{"compound": "CaRhIr2Al4", "space_group": "R-3m, No. 166", "method": "r²SCAN", "shear modulus of elasticity [GPa]": 69.3, "elastic modulus (E) [GPa]": 170, "Poisson's ratio σ": 0.23, "ρ_calc [g/cc]": 7.89, "bulk modulus (K) [GPa]": 90.9, "A^U": 1.4}
{"compound": "Sn2(PO4)Cl", "space_group": "P21", "method": "r2SCAN+rVV10", "shear modulus of elasticity [GPa]": 14, "elastic modulus (E) [GPa]": 34}
{"compound": "W7Mo", "space_group": "R-3m, No. 166", "method": "r²SCAN", "shear modulus of elasticity [GPa]": 155, "elastic modulus (E) [GPa]": 400}